First-principles data

thallium bismuth selenide (TlBiSe2) in P4/mmm by r2SCAN+rVV10, from the Fermi surface => mean intraband plasma frequency 3.72 eV
Bi2Sb2S3Te3 in P2/m, sheet, layer count 3 by rVV10 => cleaving energy 0.4 J/m²
V4AlC2Sb in P-6m2 by DFT-r2SCAN => DOS(EF) (with SOC) 0.58 per eV per atom
Ti2TaC in P63/mmc, at 20 GPa by DFT-PBEsol => DOS near EF (about ±0.2 eV) 0.812 states/eV per atom
BAlNAs in R3m by BEEF-vdW => calculated bandgap energy 0.0 eV
CsSrMoF6 in Imma by r2SCAN+U => E_f -3.3 eV atom⁻¹
LaSc2F3At6 in Cm by r2SCAN+D3(BJ) => lowest zone-center optical phonon frequency (negative if imaginary) 42.81 cm^-1
ZrTiTe4 in P2/m by rVV10 => lowest zone-center optical phonon frequency (negative if imaginary) 64.89 cm^-1
CaCu2SiSe4 in I-42m by DFT-r2SCAN => B/G 4.28, speed of sound (longitudinal) 3.95 km s⁻¹, vt 1.67 km s⁻¹, vm 1.89 km s⁻¹, θ_Debye 197 K, glass limit of κ_lat 0.50 W/m·K
Nd2CdHg in P4/mmm, 1 + 1 superlattice by HISS (remark: doubtful: the cells may be in different spin or electronic states, so their differences needn't come from the stated change) => DOS near EF (about ±0.4 eV) 0.638 states/eV per atom, spin polarisation in the vicinity of the Fermi level 16.49 %, highest spin magnetic moment among all atomic sites 3.322 μB
RbLaSe2 in P6_3/mmc by r2SCAN+rVV10 => closest La–Se contact distance 3.03 angstrom, closest Rb–Se contact distance 3.47 angstrom
La2Pd3PtSn2 in P3m1 by DFT-r2SCAN => closest Pd–Sn contact distance 2.76 angstrom, closest Pt–Sn contact distance 2.76 angstrom, closest La–Pd contact distance 3.06 angstrom
K2NaCu2Cl6 in C2/m by r2SCAN+rVV10 => on-site magnetic moment m_Cu 0.33 μB
Sr2LaAlO5 in P21/c by r2SCAN+U, at the ground state's structure => estimated EC − E_5d(Ce³⁺) 0.61 eV
Ba2Y(CO3)2F3 in Pbcn, T = 300 K by DFT-r2SCAN => 50% quantile of the κL-weighted phonon frequency distribution for a 100 nm grain size 48 cm^-1, 90% quantile of the κL-weighted phonon frequency distribution for a 100 nm grain size 112 cm^-1
Ca(H2PO4)2·H2O in P-1 by r2SCAN+rVV10 (remark: without LO-TO splitting) => maximum zone-center phonon frequency (no LO-TO splitting) 3573 cm^-1
catangasite (CTGS), holes by HSE06 with spin–orbit coupling (remark: The holes are so heavy that they may hop rather than move in bands, which the calculation assumes) => Seebeck coefficient α for a doping density of 1e+18/cm³ at 300 K 804 μV/K, Seebeck coefficient α for a doping density of 1e+19/cm³ at 300 K 606 μV/K, Seebeck coefficient α for a doping density of 1e+20/cm³ at 300 K 408 μV/K, Seebeck coefficient α for a doping density of 1e+21/cm³ at 300 K 213 μV/K
OsCl4F2 in P-1 by r2SCAN+rVV10 => μ_0M_s 0.17 T, electron spin polarisation at εF 100 %
TaP2O7 in Pa-3 by r2SCAN shifted to the HSE06 gap => optical absorption coefficient for vertical transitions at a wavelength of 589 nm 24 per μm, ideal solar cell efficiency η (thickness L = 0.5 μm, direct absorption) 22.2 %
Fe13Si2 in P-1, neutral Fe vacancy defect, Fe-rich by DFT-r2SCAN => formation enthalpy 1.6 eV
NaInTeSe in Cc by r2SCAN+rVV10 => electron effective mass for density of states calculations 0.22 m0, CB effective density of states at 300 K 2.6e+18 cm^-3, energy separation between the two lowest conduction bands 0.65 eV, effective hole mass 0.68 m0, mdh* 0.78 m0, Nv at 300 K 1.7e+19 cm^-3
NiCu3 in Pm-3m by DFT-r2SCAN => plasma frequency ωp 6.24 eV, r.m.s. Fermi speed 6.02 ×10⁵ m/s, resistivity–mean free path product (ρλ) 7.91 ×10⁻¹⁶ Ω m²
Ca2Ni3RhSn4 in P-4m2 by DFT-r2SCAN => Fermi-level density of states 0.48 per eV per atom
CsPaOsO6 in Imma by DFT-r2SCAN => closest Os–O contact distance 1.87 angstrom, closest Pa–O contact distance 2.15 angstrom, closest Cs–O contact distance 3.36 angstrom
CaZnGe2O6 in C2/c, T = 300 K by DFT-r2SCAN => median MFP of heat-carrying phonons 47 nm, median group speed of heat-conducting phonon modes 3.0 km s⁻¹, median relaxation time of heat-carrying phonons 15 ps
SrTe2 in Pnma by r2SCAN+rVV10 => atomic volume 33 Å³ per atom
ScNiSi in Pnma by DFT-r2SCAN => elastic stiffness C44 107 GPa, elastic stiffness C55 76.3 GPa, elastic stiffness C66 63.0 GPa
LiVCl3 in C2/m by r2SCAN+U => conduction-band effective mass along the [101] axis 1.9 m0, electron effective mass along [010] 12 m0
TaRuAs in F-43m, N-for-As substitution by DFT-HSE06 => transition level (3-/4-) above Ev 1.19 eV, transition level (3-/4-) below Ec 0.14 eV
CuGa2Te3I in Cm by r2SCAN+rVV10 shifted to the HSE06 gap => calculated blueshift of the absorption onset from the bandgap 0.37 eV, absorption threshold for vertical transitions at α = 10 μm⁻¹ 2.53 eV, optical absorption coefficient for vertical transitions at a wavelength of 589 nm 5.9 per μm, ideal solar cell efficiency η (thickness L = 0.5 μm, direct absorption) 23.2 %
Mo2Si in I4/mcm by DFT-r2SCAN => relative spread of the superconducting gap over the Fermi surface (r2SCAN, with any SOC correction) 37 %, defect-free London length λL calculated with r2SCAN, including the spin-orbit correction if any 53 nm, clean-limit coherence length (r2SCAN, with any SOC correction) 71 nm, r2SCAN λ⟨ω²⟩ with spin-orbit correction where applied 368 meV², ω_log (r2SCAN, with any SOC correction) 20.3 meV
HfNiCuAl in P-6m2 by DFT-r2SCAN => Vzz at the Ni nucleus -0.60 ×10²¹ V/m², asymmetry parameter of the electric field gradient at Ni 0.00, Ni NQCC (absolute value) 2.34 MHz, position of the highest-frequency peak in the nickel NQR spectrum 1.17 MHz, Vzz at the Cu nucleus -0.31 ×10²¹ V/m², asymmetry parameter of the electric field gradient at Cu 0.00